First-principles data

[DFT-r2SCAN] Ti2GeWN6 (space group P21/c): calculated direct band gap = 0.77 eV
[DFT-r2SCAN] GeSe (space group Pmmn): elastic constant C11 = 96.1 GPa, elastic constant C12 = 5.1 GPa, elastic constant C13 = 34.6 GPa, elastic constant C22 = 140 GPa, elastic constant C23 = -12.5 GPa, elastic constant C33 = 27.5 GPa
[DFT-r2SCAN] Sr2PdHfO6 (strontium palladium hafnium oxide) (space group P21/c): Sr-projected mean phonon frequency = 131 cm^-1, Pd-projected mean phonon frequency = 278 cm^-1, Hf-projected mean phonon frequency = 167 cm^-1, O-projected mean phonon frequency = 410 cm^-1
[DFT-r2SCAN] Ta2FeRuAs2 (space group Pm): magnetization M = 0.00 μB per atom
[r2SCAN+rVV10] Hf0.59Si0.29Y0.12O1.94 glass (remark: a learned potential made the glass): dens. = 6.88 g/cm^3
[DFT-r2SCAN] PtCa2GeSi2 (space group Fmmm): intraband plasma frequency = 3.13 eV, rms band velocity at the Fermi level = 4.97 ×10⁵ m/s, product of electrical resistivity ρ and carrier mean free path λ = 26.4 ×10⁻¹⁶ Ω m², smallest intraband plasma frequency = 2.18 eV, largest principal plasma frequency = 3.60 eV, resistivity scaling figure of merit ρλ for the best axis = 20.8 ×10⁻¹⁶ Ω m²
[DFT-r2SCAN] La2Mg4PdPt (space group Amm2): number of electrons in occupied 5d states per La atom = 2.6, occupied La 5d band center relative to the Fermi level = -1.92 eV, number of electrons in occupied 4f states per La atom = 0.2, occupied La 4f band center relative to the Fermi level = -1.63 eV, number of electrons in occupied 4d states per Pd atom = 9.5, occupied Pd 4d band center relative to the Fermi level = -3.37 eV
[DFT-r2SCAN] ordered In0.375Ga0.5Al0.125As (space group Cm): cell parameter a = 27.05 Å, lattice constant b = 4.121 Å, c-axis lattice parameter = 7.154 Å